{"compound": "orthorhombic Ba4SO3", "space_group": "#64", "method": "SevenNet-l3i5 (machine-learned potential)", "unit cell volume [Å³]": 792.3, "number of atoms in the cell": 32}